According to optPBE-vdW, Pd12AuSn3 (P4/mmm) (remark: doubtful: the average over energy may be far from the value at the Fermi level itself, and can even change the other way) has a density of states within about 0.4 eV of the Fermi level of 0.707 states/eV per atom.

At the r²SCAN+SOC level, a neutral Rh vacancy in CaRh3Sn2 (P6mm) (36-atom cell) shows a density of states within about 0.4 eV of the Fermi level of 0.474 states/eV per atom.